With r2SCAN, we obtain for Mg<sub>5</sub>Zr<sub>3</sub> (space group P4/mmm) a unit cell volume of 181.4 Å³ and a number of atoms in the cell of 8.
With rVV10, we obtain for sulfur mononitride (space group P2<sub>1</sub>/c) a unit cell volume of 132.7 Å³ and a number of formula units Z of 4.
With r2SCAN+rVV10, we obtain for Cs<sub>2</sub>PdSeS (space group Imm2) a unit cell volume (Z = 2) of 301.2 Å³ and a volume per atom of 30.12 Å³.
Calculations on Sc<sub>2</sub>HfAlC (space group P4/mmm) with r2SCAN yield a unit cell volume of 89.40 Å³, a number of atoms in the cell of 5 and a volume per atom of 17.88 Å³.
With MS0, we obtain for HfTiN<sub>2</sub>S (space group I4mm) a unit cell volume (10 atoms) of 182.7 Å³.
With r2SCAN+rVV10, we obtain for Li2HgPb (space group Fm-3m) a unit cell volume (16 atoms) of 306.7 Å³.
With r2SCAN, we obtain for Sr2NiPtN (space group P4/mmm) a unit cell volume of 99.95 Å³ and a number of formula units Z of 1.
Calculations on Ti<sub>3</sub>NbC<sub>3</sub>N (space group P4/mmm) with r2SCAN yield a unit cell volume (8 atoms) of 82.16 Å³ and a volume per atom of 10.27 Å³.
Calculations on Ga<sub>2</sub>GeSe (space group I-42d) with HSE06+D3 yield a unit cell volume of 369.0 Å³ and a number of formula units Z of 4.
With PET-OMat-S (machine-learned potential), we obtain for Sn<sub>5</sub>C<sub>3</sub>Ge<sub>2</sub> (space group R3m) a unit cell volume (hexagonal axes, 30 atoms) of 641.3 Å³.
With HSE06, we obtain for MgHfPd<sub>2</sub> (space group Cmmm) a unit cell volume (8 atoms) of 140.6 Å³.
With r2SCAN, we obtain for Gd<sub>2</sub>PuO<sub>6</sub> (space group Immm) a unit cell volume of 231.3 Å³, a number of atoms in the cell of 18 and a volume per atom of 12.85 Å³.
With r2SCAN, we obtain for SrPdSb (space group P6<sub>3</sub>/mmc) a unit cell volume of 164.2 Å³, a number of formula units Z of 2 and a volume per atom of 27.37 Å³.
With r2SCAN+rVV10, we obtain for CsMgF3 (space group Pm-3m) a unit cell volume of 72.35 Å³ and a number of atoms in the cell of 5.
With PET-MAD-S 1.6 (machine-learned potential), we obtain for ScAg<sub>2</sub>In<sub>4</sub> (space group P4/mmm) a unit cell volume (7 atoms) of 155.2 Å³.
With r2SCAN, we obtain for Sc<sub>4</sub>AsSe<sub>4</sub> (space group I4/m) a unit cell volume of 404.2 Å³, a number of formula units Z of 2 and a volume per atom of 22.46 Å³.